| crystal | space group | theory | unit cell volume (5 atoms) [Å³] |
|---|---|---|---|
| Hf3NbO | Pm-3m, cubic | r2SCAN+rVV10 | 86.85 |